DFT-PBEsol predicts that tetragonal O4 Ti1 V1 [P-421m, No. 113] has a computed band-gap energy of 0.00 eV.

DFT-r2SCAN predicts that orthorhombic B2 Hf1 Ti1 Zn1 [Amm2, No. 38] has a theoretical density of 8.59 g cm⁻³, a decomposition energy (negative if stable) of 21 meV per atom, an atomisation energy per atom of 5.73 eV per atom and a total DOS at the Fermi energy of 0.23 per eV per atom.

DFT-PBE predicts that tetragonal Fe2 P2 Th1 [I4/mmm, No. 139] has a theoretical density of 8.82 g cm⁻³, an atomisation energy per atom of 5.62 eV per atom and a total DOS at the Fermi energy of 0.45 per eV per atom.

DFT-r2SCAN gives orthorhombic B2 Be2 Ti2 Zr1 [Cmmm, No. 65] an atomic volume of 11.8 A^3/atom.

optB86b-vdW gives tetragonal Ta2 Te1 [P4/nmm, No. 129] a computed band-gap energy of 0.00 eV.

DFT-r2SCAN gives hexagonal ZrP [P63/mmc, No. 194] a modulus of rigidity of 86 GPa and an elastic modulus of 215 GPa.

DFT-r2SCAN predicts that tetragonal Ge1 La1 Mn2 Si1 [I4mm, No. 107] has a highest magnetic moment on any atom of 3.60 μB, a J_s of 0.00 T, a magnitude of the spin polarisation of the Fermi-level density of states of 0.0 % and an energy gain of the FM state over the most stable alternative spin configuration of -119 meV per magnetic atom.

DFT-r2SCAN predicts that monoclinic Cl1 Cu2 O4 P1 [P21/c, No. 14] (remark: the magnetic order is undecided) has a net magnetization of 0.00 Bohr magnetons per atom.

DFT (LDA) gives the neutral In_Ga defect in rhombohedral Ga1 In1 O3 [R3c, No. 161] (40-atom supercell, elemental reference states) (remark: doubtful: it includes the strain energy of another functional's geometry) a defect formation enthalpy ΔH_f of 0.51 eV.

PBEsol, fully quasi-harmonic gives orthorhombic Ag2 Hg1 Pd3 Te2 [Pmma, No. 51] a full-QHA α_V/3 at 300 K (PBEsol) of 17.0 ppm/K.

PBEsol on HSE06 bands + spin-orbit coupling gives tetragonal Al1 As2 B1 [P-4m2, No. 115] (+1% equibiaxial strain in (001)) an average hole mobility in the strained plane at 300 K of 800.9 cm²/Vs.

DFT-r2SCAN gives triclinic Cl3 Ti1 [P-1, No. 2] (bands: r2scan) a bandwidth W of the frontier d manifold of 0.78 eV, a magnitude of the largest tight-binding hopping matrix element of the frontier d bands of 0.212 eV and an energy spread of the frontier d-orbital levels of 0.11 eV.

r2SCAN+rVV10 predicts that trigonal O6 Pb1 Ta2 [P-31m, No. 162] has a ΔH_f of -2.77 eV per atom.

PBE+D3 gives tetragonal ordered Ga2P0.5Sb0.5Bi [I-42m, No. 121] (pressure: 1.5 GPa) an atomic volume of 27.6 A^3/atom.

r2SCAN+rVV10 predicts that monoclinic F1 Sb2 Se1 Sr1 [C2/m, No. 12] has a net magnetization of 0.00 Bohr magnetons per atom.

r2SCAN, with a core hole gives rhombohedral Ba2 Bi1 O6 Ta1 [R-3, No. 148] (element: O) a mean O 1s BE (with core hole) of 528.71 eV and a range of O 1s core-level binding energies across sites of 0.00 eV.